Computed values

Calculations on UBi (space group Fm-3m) with HSE (remark: another spin order may be lower) yield a total spin moment of 2.99 μB per formula unit.
With r²SCAN, we obtain for tetragonal CoCsF₄Li (space group P4/mmm, #123) a total spin moment of 0.00 μB per formula unit.
Calculations on orthorhombic Ge₃Y (space group Cmcm, #63) with r²SCAN yield a total spin moment of 0.00 μB/formula unit.
Calculations on Ca2HfO4 (space group Pbam) with r²SCAN yield a magnetic moment of 0.00 μB per formula unit.
Calculations on CaNi3Se4 (space group P21/c) with r²SCAN yield a total magnetic moment per formula unit of 0.01 μB.
Calculations on triclinic CrF₆Si (space group P1̄, #2) with r²SCAN+U yield a magnetic moment of 4.0 μB per formula unit.
With r²SCAN+rVV10, we obtain for trigonal Br₈K₆Tl (space group P3̄1m, #162) a net magnetic moment of 0.00 μB per formula unit.
Calculations on cubic CrSiV₆ (space group Pm3̄, #200) with r²SCAN yield a total magnetic moment per formula unit of 0.18 μB.
Calculations on Cu16Fe8SbSi7Se32 (space group C2) with r²SCAN (remark: the magnetic order is undecided) yield a magnetic moment per formula unit of 1.00 μB.
Calculations on tetragonal GeMgN₂ (space group I4̄2d, #122) with r²SCAN+rVV10 yield a net magnetic moment of 0.00 μB per formula unit.
With r²SCAN, we obtain for rhombohedral Hg₄Sn₃ (space group R3̄m, #166) a magnetic moment of 0.00 μB per formula unit.
Calculations on tetragonal O₆PbTi₂Zr (space group I4̄2m, #121) with GGA-PBE (remark: another spin order may be lower) yield a net magnetic moment of 1.41 μB/formula unit.
Calculations on orthorhombic Co₅CuNi₂ (space group Cmmm, #65) with MS-B86bl (remark: another spin order may be lower) yield a total magnetic moment per formula unit of 10.01 μB.
With r²SCAN, we obtain for trigonal P₁₂Si₁₀Ti (space group P3m1, #156) a total spin moment per formula unit of 0.00 μB.
With GGA-PBEsol, we obtain for monoclinic Cu₂MgO₁₄P₄Zn (space group C2, #5) (remark: doubtful: two programs disagree under PBEsol; another spin order may be lower) a net moment per formula unit of 2.00 μB.
Calculations on tetragonal Cu₂In₂MgS₅ (space group I4̄2d, #122) with r²SCAN yield a magnetic moment of 0.00 μB per formula unit.
Calculations on monoclinic Cu₂InSSe₂ (space group Cc, #9) with HSE yield a net magnetic moment per formula unit of 0.00 μB.
Calculations on orthorhombic Mn₂O₄Sn (space group Pbam, #55) with r²SCAN+U yield a net magnetic moment of 0.00 μB per formula unit.
With HSE, we obtain for triclinic AgGa₂₄In₇O₄₈ (space group P1, #1) a magnetic moment of 0.00 μB per formula unit.
Calculations on monoclinic In₂S₅Ti (space group C2/m, #12) with r²SCAN+rVV10 yield a magnetic moment of 0.00 μB/formula unit.
Calculations on CuSiP2 (space group I-42d) with r²SCAN yield a total spin moment of 0.00 μB/formula unit.
Calculations on tetragonal Mn₂Ni₅Pt (space group P4/mmm, #123) with GGA-PBEsol (remark: another spin order may be lower) yield a net moment of 9.46 μB/formula unit.
With r²SCAN, we obtain for Ta3WC2 (space group P-3m1) a magnetic moment per formula unit of 0.00 μB.
Calculations on orthorhombic Ca₂Cu₂Rh (space group Immm, #71) with r²SCAN yield a magnetic moment of 0.00 μB/formula unit.